Calculated properties

As2 Ca1 Mg1 Sr1 (Cmc2_1, no. 36), temperature: 300, mass of: Sr, mass: 40.1; Boltzmann equation in r²SCAN+rVV10, with Sr's mass set to 40.1; share of the lattice thermal conductivity that is tunnelling between modes at 300 K by the Boltzmann equation in r2SCAN, with one element's mass changed 4.74 %; share of the heat-carrying phonons' scattering that is by four-phonon collisions at 300 K by the Boltzmann equation in r2SCAN, with one element's mass changed 7.9 %; free path beyond which half of the heat is carried at 300 K by the Boltzmann equation in r2SCAN, with one element's mass changed 26.7 nm; lattice thermal conductivity along a at 300 K by the Boltzmann equation in r2SCAN, with one element's mass changed 4.19 W/(m K); lattice thermal conductivity along b at 300 K by the Boltzmann equation in r2SCAN, with one element's mass changed 2.43 W/(m K); lattice thermal conductivity along c at 300 K by the Boltzmann equation in r2SCAN, with one element's mass changed 2.70 W/(m K)
Pm-3m ScRh3 (100)/P2_1/c NdSe2 (100) contact; r²SCAN+rVV10 with HSE06 band edges (remark: this method failed a lab check: a barrier's change between two metals on one substrate; 4f levels left out); electron barrier -0.102 eV; hole barrier 0.546 eV
Cs2CaPuO6 (Fm-3m); DFT (r2SCAN); volume 17 Å³/atom
Al1 Gd3 O6 (Cmc2_1, no. 36); DFT (r2SCAN); distance to the next valence band of its spin 0.00 eV
Al7 Ga1 O12 (R-3, no. 148), point defect Dy_Ga, in the growth regime where the defect forms most readily; r²SCAN with HSE06 band edges; formation energy with Fermi level at valence band top (charge +1) 1.49 eV; formation energy with Fermi level at valence band top (charge 0) 2.66 eV; formation energy with Fermi level at valence band top (charge -1) 10.04 eV; formation energy with Fermi level at valence band top (charge -2) 16.74 eV
Sc3P2 (Pnma); DFT (r2SCAN); mean Bader basin volume (Sc) 12.8 Å³; mean Bader basin volume (P) 28.4 Å³
cubic LaAlO3; hybrid DFT (HSE06); computed smallest direct gap 5.052 eV [observed: LaAlO3 (perovskite, R-3c): band gap = 5.6 eV]
Cs1 I3 (Pnma, no. 62); r²SCAN+rVV10; hole mass (along a) 1.8 m_e; hole mass (along c) 4.1 m_e; hole mass (along b) 5.8 m_e
Bi3 O1 Sr6 (Cmc2_1, no. 36); r²SCAN+rVV10; elastic constant (C11) 42.4 GPa; elastic constant (C12) 17.7 GPa; elastic constant (C13) 19.8 GPa; elastic constant (C22) 43.6 GPa; elastic constant (C23) 18.3 GPa; elastic constant (C33) 49.0 GPa
Al1 B2 Ga1 Sb4 (Pmm2, no. 25), +1% (001) biaxial strain; DFT (PBEsol); energy relative to the unstrained cell 1.502 meV/atom; mean in-plane stress, positive in tension 1.107 GPa
Ni1 Ru2 Ti1 (P4/mmm, no. 123), at the lattice parameters of WRu2Ni; MACE-MPA-0 (machine-learned potential); shear modulus (Hill average) 60.95 GPa; Young's modulus (Hill average) 163.8 GPa; elastic constant C11 292.3 GPa; elastic constant C12 147.6 GPa; elastic constant C13 174.3 GPa; elastic constant C33 161.6 GPa
Br1 Cl2 Rb1 (P6_3/mmc, no. 194); DFT (r2SCAN); computed widest gap near the Fermi level 2.796 eV; computed gap between filled and empty levels 2.796 eV